alpha-Cu3V2O8 by HSE06 → electronic permittivity 4.37, refractive index 2.09, birefringence 0.257, reflectance below the gap 0.124, electronic polarisability 19.6 Å³ per formula unit
monoclinic Ca2CuRuO6 (P21/c, no. 14) by HSE06 → electronic permittivity 10.9, refractive index 3.30, birefringence 0.233, reflectance below the gap 0.286, electronic polarisability 20.3 Å³ per formula unit
Bi4CrS7 (C2/m) by HSE06 → electronic permittivity 11.3, refractive index 3.36, birefringence 0.670, reflectance below the gap 0.292, electronic polarisability 54.4 Å³ per formula unit
VO2 (Pbca) by r2SCAN+U and HSE06 → electronic permittivity 6.53, ionic permittivity 19.8, refractive index 2.55, birefringence 0.231, reflectance below the gap 0.191, electronic polarisability 4.76 Å³ per formula unit; vs expt.: VO2 (P21/c): electronic permittivity 9.7, refractive index 2.51 (at 630 nm)
Cu2O3 (Fdd2) by r²SCAN → electronic permittivity 14.8, ionic permittivity 1.37, refractive index 3.85, birefringence 0.705, reflectance below the gap 0.345, electronic polarisability 9.61 Å³ per formula unit
GeSe2 (Ibam) by r2SCAN and r2SCAN+rVV10 → electronic permittivity 5.78, ionic permittivity 1.64, refractive index 2.40, birefringence 0.598, reflectance below the gap 0.170, electronic polarisability 12.8 Å³ per formula unit; vs expt.: GeSe2 (phase not stated): refractive index 3.32 (at 589 nm, greatest principal value)
triclinic Sb3O3(BO3) (P-1, no. 2) by HSE06 → electronic permittivity 2.94, lowest optical vibration at Γ 13 cm⁻¹, highest vibration at Γ, with the longitudinal shift 1387 cm⁻¹
monoclinic Li2Sn(OH)6·2H2O (P21/c, no. 14) by HSE06 → electronic permittivity 2.49, refractive index 1.58, birefringence 0.024, reflectance below the gap 0.050, electronic polarisability 12.9 Å³ per formula unit
hexagonal Mn3SnO8 (P63mc, no. 186) by HSE06 → electronic permittivity 5.63, refractive index 2.37, birefringence 0.437, reflectance below the gap 0.166, electronic polarisability 19.1 Å³ per formula unit
spinel CdSc2Se4 by HSE06 → electronic permittivity 6.94, refractive index 2.63, birefringence 0.000, reflectance below the gap 0.202, electronic polarisability 28.1 Å³ per formula unit
monoclinic Ge2SeS (P21/m, no. 11) by r2SCAN and r2SCAN+rVV10 → electronic permittivity 11.8, ionic permittivity 7.07, refractive index 3.44, birefringence 0.154, reflectance below the gap 0.302, electronic polarisability 16.7 Å³ per formula unit
monoclinic MgTi2O2(PO4)2 (P21/c, no. 14) by HSE06 → electronic permittivity 3.35, refractive index 1.83, birefringence 0.147, reflectance below the gap 0.086, electronic polarisability 18.2 Å³ per formula unit